Calculated properties

## Na2Ni2TiS4 (C2/m)
r²SCAN results
unit cell volume (Z = 2): 304.0 Å³

## L12 Zr3Al
r2SCAN+rVV10 results
volume of the conventional unit cell (4 atoms): 83.12 Å³
volume per atom: 20.78 Å³

## FeSi-type PtAl
r²SCAN results
unit cell volume (8 atoms): 116.1 Å³

## CsFe2As2 (I4/mmm)
PBEsol results
cell volume (10 atoms): 208.7 Å³

## NaCl-type SnS
HSE06 results
cell volume V (8 atoms): 194.6 Å³
volume per atom: 24.33 Å³

## TaMoO4 (P21/c, No. 14)
PBEsol results
volume of the unit cell (12 atoms): 126.8 Å³
volume per atom: 10.57 Å³

## CdHg2ZnTe2S2 (Cm, No. 8)
HSE06 results
unit cell volume (16 atoms): 458.6 Å³
volume per atom: 28.66 Å³

## marcasite-type RuSb2 (Pnnm, No. 58)
r²SCAN results
conventional cell volume: 129.0 Å³
number of atoms in the cell: 6
volume per atom: 21.50 Å³

## Cs2Na2Tl2BiSb (Pm, No. 6)
r²SCAN results
unit cell volume (Z = 1): 325.1 Å³

## Th2Sb3Se (P4mm, No. 99)
r2SCAN+rVV10 results
volume of the unit cell (6 atoms): 169.0 Å³
volume per atom: 28.16 Å³

## CrRu5 (P-62m)
PET-OMat-S (machine-learned potential) results
unit cell volume (Z = 1): 80.75 Å³

## Cs2Rb2ZnBi2 (R-3m)
r2SCAN+SOC results
volume of the unit cell (hexagonal axes, Z = 3): 1118 Å³